Computed values

DFT-PBEsol predicts that Cd₂Si₂P₃As in C2 has a cell volume of 346.0 Å³ and a number of atoms in the cell of 16.

CAM-B3LYP gives PbSiO₃ (lead(II) metasilicate) in Pm-3m a unit cell volume (Z = 1) of 51.12 Å³.

DFT-HSE06 predicts that LiAg4Br5 in I4/m has a cell volume of 483.1 Å³, a number of formula units Z of 2 and a volume per atom of 24.15 Å³.

DFT-PBEsol gives SiGe₃C₄ in P-43m a cell volume of 91.84 Å³, a number of atoms in the cell of 8 and a volume per atom of 11.48 Å³.

DFT-PBE predicts that K₂NCl in P-6m2 (remark: doubtful) has a cell volume V of 241.4 Å³, a number of formula units Z of 2 and a volume per atom of 30.17 Å³.

DFT-PBE predicts that RbEuF₃ in Pnma has a volume of the unit cell (20 atoms) of 423.0 Å³.

DFT-PBEsol gives GeScSbSe₄ in I-4m2 a unit-cell volume (Z = 2) of 338.3 Å³.

DFT-PBEsol predicts that Zr4RuPt3Ge4 in Pm has a unit-cell volume of 200.3 Å³ and a number of formula units Z of 1.

DFT-r2SCAN predicts that Cd2Sn2As3N in C2 has a cell volume of 391.5 Å³, a number of formula units Z of 2 and a volume per atom of 24.47 Å³.

DFT-HSE06 gives Li₄IrAuIn₂ in P-6m2 a volume of the conventional unit cell (Z = 1) of 144.3 Å³.

r2SCAN+U predicts that CoSnF6 in R-3 has a conventional cell volume (hexagonal axes) of 322.1 Å³, a number of formula units Z of 3 and a volume per atom of 13.42 Å³.

DFT-PBEsol predicts that CoPdZrSi₂ in C2 has a unit cell volume of 429.6 Å³ and a number of formula units Z of 6.

DFT-PBEsol gives La₃Y₂Sc₄Ga₆ in F222 a cell volume of 1460 Å³ and a number of atoms in the cell of 60.

DFT-r2SCAN gives KAc(SO₄)₂ in P-42m a unit cell volume (12 atoms) of 182.0 Å³.

r2SCAN+rVV10 gives C₈H₆EuNO₈ in P-1 a cell volume (48 atoms) of 510.7 Å³.

PET-OMAD-S (machine-learned potential) gives LaIr₂As₂ in P4/nmm a unit cell volume of 184.4 Å³ and a number of formula units Z of 2.

DFT-r2SCAN predicts that K₂NaBi in P6₃/mmc has a unit cell volume (8 atoms) of 316.5 Å³.

PET-MAD-S 1.6 (machine-learned potential) gives Y2In2AlN5 in Imm2 a volume of the conventional unit cell of 252.5 Å³ and a number of formula units Z of 2.

r2SCAN+rVV10 predicts that Tb5ZnTe4 in C2/m has a unit cell volume of 569.2 Å³ and a number of atoms in the cell of 20.

HSE06+D3(BJ) gives TiZrSSe₃ in P3m1 a cell volume (6 atoms) of 130.2 Å³.

DFT-PBEsol gives RuAl₃ in P4₂/mnm a unit cell volume of 275.7 Å³, a number of atoms in the cell of 16 and a volume per atom of 17.23 Å³.

DFT-PBEsol gives NaReF₆ in Fm-3m a volume of the conventional unit cell (Z = 4) of 587.1 Å³.

DFT-r2SCAN predicts that MnCoP in P4/nmm has a volume of the conventional unit cell of 72.60 Å³ and a number of atoms in the cell of 6.

vdW-DF-C09 gives MgZn2O3 in I-4m2 a cell volume (12 atoms) of 143.5 Å³ and a volume per atom of 11.96 Å³.